Computed values

r2SCAN predicts that GeK2S3SeTh in Pm, no. 6 has an average Ge-site bond length (6 nearest neighbors) of 2.838 Å.